breyite (CaSiO3) (P-1); DFT (r2SCAN); largest principal value of the r2SCAN BTE lattice thermal conductivity tensor at 300 K: 3.67 W m-1 K-1